## a-Hf21.9Ta9.8O68.3
r2SCAN with HSE06's shift results
remark: a learned potential made the glass
calculated Tauc gap energy ET: 5.006 eV
optical constant n at 633 nm: 2.122

## a-SnSbSe (atomic ratio Sn:Sb:Se = 15:33:52)
r2SCAN with HSE06's shift results
remark: a learned potential made the glass; this method failed a lab check: Tauc gap, between like materials
calculated Tauc gap energy ET: 0.907 eV

## a-GeAsTeSe (atomic ratio Ge:As:Te:Se = 22:27:36:15)
r2SCAN with HSE06's shift results
remark: a learned potential made the glass; this method failed a lab check: Tauc gap, between like materials
calculated Tauc gap energy ET: 0.789 eV

## a-Zr27.9Al4.5La2.1O65.6
r2SCAN with HSE06's shift results
remark: a learned potential made the glass
calculated Tauc gap energy ET: 5.206 eV
optical constant n at 633 nm: 2.146

## a-Ta25Pb6.2O68.8
r2SCAN with HSE06's shift results
remark: a learned potential made the glass
calculated Tauc gap energy ET: 4.37 eV
optical constant n at 633 nm: 2.144

## a-Al–Hf–O–N (38 at.% Al, 3.3 at.% Hf, 48.7 at.% O and 10 at.% N)
r2SCAN with HSE06's shift results
remark: a learned potential made the glass
calculated Tauc gap energy ET: 4.925 eV
optical constant n at 633 nm: 1.803

## amorphous Si47Al32B21 oxynitride with 5% N
r2SCAN with HSE06's shift results
remark: a learned potential made the glass
calculated Tauc gap energy ET: 6.567 eV
optical constant n at 633 nm: 1.536

## a-Y15.5Zn14.7Si10.6O59.2
r2SCAN with HSE06's shift results
remark: a learned potential made the glass
calculated Tauc gap energy ET: 4.402 eV
optical constant n at 633 nm: 1.836

## a-Al23.3Si8.8Y6.1O61.8
r2SCAN with HSE06's shift results
remark: a learned potential made the glass
calculated Tauc gap energy ET: 6.085 eV
optical constant n at 633 nm: 1.668

## a-Si–Mg–O–N (31.1 at.% Si, 6.4 at.% Mg, 50.7 at.% O and 11.9 at.% N)
r2SCAN with HSE06's shift results
remark: a learned potential made the glass
calculated Tauc gap energy ET: 5.55 eV
optical constant n at 633 nm: 1.604

## a-Al18.2Lu9.3Hf6.6Sc4.6O61.3
r2SCAN with HSE06's shift results
remark: a learned potential made the glass
calculated Tauc gap energy ET: 5.690 eV
optical constant n at 633 nm: 1.901